Computed values

Pt3Sn4 [R-3m] by r²SCAN → states at Fermi level with spin-orbit coupling 0.32 per eV per atom
NiSbF [Pmn2_1, no. 31] by r²SCAN → states at Fermi level with spin-orbit coupling 0.22 per eV per atom
Mg4Rh2AgAu [R-3m, no. 166] by r²SCAN → states at Fermi level with spin-orbit coupling 0.43 per eV per atom
HfRhCuZn [I-4m2, no. 119] by r²SCAN → states at Fermi level with spin-orbit coupling 0.26 per eV per atom, cohesive energy with spin-orbit coupling 4.63 eV/atom
Ag4HfF10 [I4/m, no. 87] by r²SCAN → states at Fermi level with spin-orbit coupling 0.38 per eV per atom
MgAu2 [C2/m, no. 12] by r²SCAN → states at Fermi level with spin-orbit coupling 0.29 per eV per atom
Ba8Au3Zn [R-3m] by r2SCAN+rVV10 → states at Fermi level with spin-orbit coupling 1.20 per eV per atom
HfNiIr [Cmcm, no. 63] by r²SCAN → states at Fermi level with spin-orbit coupling 0.57 per eV per atom, cohesive energy with spin-orbit coupling 6.36 eV/atom
KAu3Si2 [C2/m, no. 12] by r²SCAN → states at Fermi level with spin-orbit coupling 0.09 per eV per atom
MgPt5Bi [P4/mmm] by r²SCAN → states at Fermi level with spin-orbit coupling 0.48 per eV per atom
YZr2Pt9 [P4/mmm, no. 123] by r²SCAN → states at Fermi level with spin-orbit coupling 0.28 per eV per atom, cohesive energy with spin-orbit coupling 6.21 eV/atom
CaSn3 [Pm-3m] by r²SCAN → states at Fermi level with spin-orbit coupling 0.26 per eV per atom
Ti8C3Sb2N3 [P-3m1] by r²SCAN → states at Fermi level with spin-orbit coupling 0.52 per eV per atom
ThCo2As2 [P4/nmm, no. 129] by r²SCAN → states at Fermi level with spin-orbit coupling 0.32 per eV per atom
MnTiTe4 [P2/m, no. 10] by r2SCAN+rVV10 → states at Fermi level with spin-orbit coupling 0.39 per eV per atom
Na3PuTi2Te6 [C2/m] by r2SCAN+rVV10 → states at Fermi level with spin-orbit coupling 0.35 per eV per atom
Rh4PtAl5 [P4/mmm] by r²SCAN → states at Fermi level with spin-orbit coupling 0.38 per eV per atom, cohesive energy with spin-orbit coupling 5.52 eV/atom
La6Sb2AsSe3 [C2/m, no. 12] by r2SCAN+rVV10 → states at Fermi level with spin-orbit coupling 0.40 per eV per atom
Sc5PdPt4 [P4/mmm, no. 123] by r²SCAN → states at Fermi level with spin-orbit coupling 0.54 per eV per atom
LaRh2SnSb [P4/nmm] by r²SCAN → states at Fermi level with spin-orbit coupling 0.54 per eV per atom
Ca3AuGa2 [Cmmm, no. 65] by r²SCAN → states at Fermi level with spin-orbit coupling 0.50 per eV per atom
MgCrAu6 [P4/mmm, no. 123] by r²SCAN → states at Fermi level with spin-orbit coupling 0.36 per eV per atom
TiWCr2 [Fm-3m, no. 225] by r²SCAN → states at Fermi level with spin-orbit coupling 0.86 per eV per atom, cohesive energy with spin-orbit coupling 4.70 eV/atom
Sb8S9 [R-3m] by r2SCAN+rVV10 → states at Fermi level with spin-orbit coupling 0.04 per eV per atom